DFT results

compound, space group, method, remark, result
hexagonal Y₂Ac₃Te₃, "P6₃/mcm, No. 193", r²SCAN+rVV10, -, magnetic moment per formula unit 0.00 μB
Na2U2VS6, C2/m, DFT-r2SCAN, -, net magnetisation 7.00 μB per formula unit
Sr2GaSbO6, I4/m, r²SCAN+rVV10, -, magnetic moment per formula unit 0.00 μB
orthorhombic Li₂Si₂O₅, "Pbcn, No. 60", DFT-r2SCAN, -, total spin moment per formula unit 0.00 μB
rhombohedral Zr₂BrCl, "R3m, No. 160", r²SCAN+rVV10, -, magnetic moment 0.00 μB/formula unit
Mn3SiC, R-3m, DFT-r2SCAN, -, magnetic moment 0.00 μB/formula unit
tetragonal YHfGe, "P4/nmm, No. 129", DFT-r2SCAN, the magnetic order is undecided, magnetic moment per formula unit 0.04 μB
GeP2S6, R3, r²SCAN+rVV10, -, magnetic moment 0.00 μB/formula unit
trigonal HfWVTe₆, "P3m1, No. 156", optB88-vdW, another spin order may be lower, total magnetic moment per formula unit 1.26 μB
monoclinic Ag₂BiBr₂F₃, "C2/m, No. 12", DFT-HSE06, -, total spin moment per formula unit 0.00 μB
WNbFe, Imma, DFT-PBEsol, another spin order may be lower, net magnetisation 0.96 μB per formula unit
Lu7GaTa8O32, C2, r²SCANh, -, net magnetic moment per f.u. 0.00 μ_B
tetragonal BiRuF₇, "I4/m, No. 87", r²SCAN+rVV10, the magnetic order is undecided, net magnetisation 2.00 μB per formula unit
cubic KNaMnH₆, "F4̄3m, No. 216", vdW-DF-cx+SOC, another spin order may be lower, total magnetic moment per formula unit 3.00 μB
rhombohedral LiCrSSe, "R3m, No. 160", DFT-PBE, another spin order may be lower, total spin moment 3.0 μB/formula unit
cubic CsCdSb, "P2₁3, No. 198", DFT-PBE, -, net magnetisation 0.00 μB per formula unit
monoclinic RuSi₃, "P2₁, No. 4", DFT-r2SCAN, -, magnetic moment per formula unit 0.00 μB
orthorhombic AuInTe₂, "Pna2₁, No. 33", r²SCAN+rVV10, -, magnetic moment 0.00 μB/formula unit
Y2Co2I, Cmmm, DFT-r2SCAN, -, total spin moment 0.00 μB per formula unit
hexagonal CaAgBi, "P6₃mc, No. 186", r²SCAN+rVV10, -, net magnetisation 0.00 μB per formula unit
Cu8Ni4Fe3AlS16, I-42m, DFT-r2SCAN, -, total magnetic moment 0.00 μB/formula unit
Hf5Al3N, P63/mcm, DFT-r2SCAN, -, magnetic moment 0.00 μB/formula unit
Na6CrO4(O2)2, P21/m, DFT-HSE06, -, net magnetic moment 0.00 μB/formula unit
triclinic K₅Ti₆Te₁₂, "P1, No. 1", r²SCAN+rVV10, the magnetic order is undecided, magnetic moment 5.00 μB/formula unit